First-principles data

When a (001) slab of monoclinic Sr3Fe2O8 (C2/m, no. 12) (Sr termination above 2 O, from the bulk band edges) is calculated with DFT (r2SCAN), the surface EA is 2.79 eV.
When orthorhombic TaMoO4 (Cmmm, no. 65) is calculated with r²SCAN+U, the linear strain along a (%) per 1% increase in volume is 0.32, the relative change in lattice constant b (%) for a volume expansion of 1% is 0.46 and the per cent change in c-axis length for a unit-cell volume change of 1 per cent is 0.22.
When RbLiHfSe3 (P21/m) is calculated with r²SCAN+rVV10, the abs(C_Q) for Li is 0.025 MHz, the highest ν_NQR(Li) is 0.012 MHz, the electric field gradient (EFG) V_zz at hafnium nuclei is -9.17 ×10²¹ V/m², the asymmetry parameter η of the Hf EFG tensor is 0.31, the abs(C_Q) for Hf is 747 MHz and the highest ν_NQR(Hf) is 159 MHz.
We ran r²SCAN+rVV10 on rhombohedral Sc(IO3)3 (R-3, no. 148) and found that its Pugh's ductility index (B/G) is 1.91, its longitudinal sound velocity is 3.78 km s⁻¹, its shear-wave speed c_s is 2.10 km s⁻¹, its average sound speed v_avg is 2.34 km s⁻¹, its T_Debye is 285 K and its glass limit of κ_lat is 0.74 W/m-K.
When orthorhombic Nb4Cr3Ru (Pmmm, no. 47) is calculated with DFT (r2SCAN), the interband contribution to ε_2 at 0.5 eV is 51, the interband contribution to ε_2 at 0.75 eV is 32, the interband contribution to ε_2 at 1 eV is 27, the interband contribution to ε_2 at 1.25 eV is 31, the interband contribution to ε_2 at 1.5 eV is 31 and the interband contribution to ε_2 at 2 eV is 33.
When tetragonal Sc2AuSi2 (P4/mbm, no. 127) is calculated with DFT (r2SCAN), the second-order elastic constant C11 is 191 GPa, the second-order elastic constant C12 is 78.5 GPa, the second-order elastic constant C13 is 82.7 GPa, the second-order elastic constant C33 is 188 GPa, the second-order elastic constant C44 is 91.0 GPa and the second-order elastic constant C66 is 71.7 GPa.
We ran r²SCAN shifted to the HSE06 gap on orthorhombic InF3 (Pnma, no. 62) and found that its refractive index extrapolated to infinite wavelength is 1.58, its electronic contribution to the dielectric constant is 2.51, its refractive index n (λ = 589 nm) is 1.60, its long-wavelength refractive-index anisotropy is 0.036, its birefringence Δn at 589 nm is 0.036 and its constringence is 67. When InF3 (R-3c) is measured, the refractive index is 1.453 (at 589 nm, only one index listed).
When tetragonal KLi2AgBr4 (I-42m, no. 121) is calculated with r²SCAN+rVV10, the E_f is -1.38 eV per atom.
We ran DFT (r2SCAN) on tetragonal AgCu2PS4 (I-42m, no. 121) (300 K) and found that its a-axis κ_ph within one 100 nm crystallite is 0.96 W/m-K, its lattice thermal conductivity κ_L of an individual 100 nm crystallite along the b axis is 0.96 W/m-K and its κ_L ∥ c (within one 100 nm grain) is 0.74 W/m-K.
When Y2RhAgAl4 (Amm2) is calculated with DFT (r2SCAN), the K_0 is 92 GPa.
We ran r²SCAN+rVV10 on tetragonal Cs4HTeBr (I4mm, no. 107) and found that its electron effective mass in the ab plane is 0.38 m0 and its m_e*[001] is 0.67 m0.
When monoclinic FePt3Al (C2/c, no. 15) is calculated with DFT (r2SCAN), the Fermi-level density of states g(E_F) in the presence of SOC is 0.42 per eV per atom and the cohesive energy E_c including the spin-orbit interaction is 5.33 eV per atom.